Simulation summary

r²SCAN+U+rVV10 run on monoclinic CuNpBr6 [C2] finished: net spin moment = 0.25 μB/atom
r²SCAN+SOC run on triclinic K2Mn(SO4)2·2H2O [P-1] finished: magnetocrystalline anisotropy energy per unit volume = 0.012 MJ/m³, MCA energy = 0.017 meV per magnetic atom
DFT-HSE06 run on molybdenite (MoS2) [P6_3/mmc], substitutional F on the S site adjacent to substitutional O on the S site finished: pairing energy (F_S⁺¹ + O_S⁰ ⇌ (F_S-O_S)⁺¹, > 0 is attractive) = 0.31 eV, pairing energy (F_S⁰ + O_S⁰ ⇌ (F_S-O_S)⁰, > 0 is attractive) = 0.32 eV, pairing energy (F_S⁻¹ + O_S⁰ ⇌ (F_S-O_S)⁻¹, > 0 is attractive) = 0.28 eV
HSE06+SOC run on cubic Ag2MoO4 [Fd-3m], hole carriers finished: Seebeck coefficient at 600 K and a carrier concentration of 1e+18 cm⁻³ = 783 uV/K, Seebeck coefficient at 600 K and a carrier concentration of 1e+19 cm⁻³ = 585 uV/K, Seebeck coefficient at 600 K and a carrier concentration of 1e+20 cm⁻³ = 389 uV/K, Seebeck coefficient at 600 K and a carrier concentration of 1e+21 cm⁻³ = 212 uV/K